Simulation summary

Crystal, Theory, Remark, κAF(300 K) [W m-1 K-1], Thermal diffusivity α at room temperature [mm²/s]
amorphous Ge73Si11Zn10Ti6 oxide, r²SCAN+rVV10, a learned potential made the glass; this method failed its lab check; its conductivities tend to be low, 0.615, 0.313
amorphous Si68Y24Sr8 oxide, r²SCAN+rVV10, a learned potential made the glass; this method failed its lab check; its conductivities tend to be low, 0.729, 0.378
As20Sb27Te53 glass, r²SCAN+rVV10, a learned potential made the glass; this method failed its lab check; its conductivities tend to be low, 0.145, 0.121
amorphous Ge23Sb23Ga13Se41, r²SCAN+rVV10, a learned potential made the glass; this method failed its lab check; its conductivities tend to be low, 0.179, 0.126
Zr0.36La0.26Nb0.23Y0.15O1.91 glass, r²SCAN+rVV10, a learned potential made the glass; this method failed its lab check; its conductivities tend to be low, 0.862, 0.369
"HfBaAlOxNy glass (Hf:Ba:Al = 68:19:13, O:N = 69:31)", r²SCAN+rVV10, a learned potential made the glass; this method failed its lab check; its conductivities tend to be low, 0.622, 0.287
Al0.46La0.24B0.16Si0.14O1.57 glass, r²SCAN+rVV10, a learned potential made the glass; this method failed its lab check; its conductivities tend to be low, 0.802, 0.378
"HfSiOxNy glass (Hf:Si = 88:12, O:N = 50:50)", r²SCAN+rVV10, a learned potential made the glass; this method failed its lab check; its conductivities tend to be low, 0.781, 0.319
amorphous Sb28Ge19Te32Se21, r²SCAN+rVV10, a learned potential made the glass; this method failed its lab check; its conductivities tend to be low, 0.158, 0.125
Ta0.95Hf0.05O2.475 glass, r²SCAN+rVV10, a learned potential made the glass; this method failed its lab check; its conductivities tend to be low, 0.674, 0.303
amorphous Hf74Al18La8 oxynitride with 25% N, r²SCAN+rVV10, a learned potential made the glass; this method failed its lab check; its conductivities tend to be low, 0.766, 0.317
amorphous Ga12Se74Te14, r²SCAN+rVV10, a learned potential made the glass; this method failed its lab check; its conductivities tend to be low, 0.146, 0.111
Ti0.44Hf0.32Y0.24O1.88 glass, r²SCAN+rVV10, a learned potential made the glass; this method failed its lab check; its conductivities tend to be low, 0.920, 0.360
As10Ge28Se52Si10 glass, r²SCAN+rVV10, a learned potential made the glass; this method failed its lab check; its conductivities tend to be low, 0.160, 0.116
amorphous As36Ga6Te58, r²SCAN+rVV10, a learned potential made the glass; this method failed its lab check; its conductivities tend to be low, 0.139, 0.113
Zr0.46Hf0.31Ta0.23O2.115 glass, r²SCAN+rVV10, a learned potential made the glass; this method failed its lab check; its conductivities tend to be low, 0.884, 0.356
amorphous Ge13S50Te37, r²SCAN+rVV10, a learned potential made the glass; this method failed its lab check; its conductivities tend to be low, 0.130, 0.104
amorphous Sb24Te44Se32, r²SCAN+rVV10, a learned potential made the glass; this method failed its lab check; its conductivities tend to be low, 0.153, 0.126
"ZrSiOxNy glass (Zr:Si = 51:49, O:N = 67:33)", r²SCAN+rVV10, a learned potential made the glass; this method failed its lab check; its conductivities tend to be low, 0.877, 0.397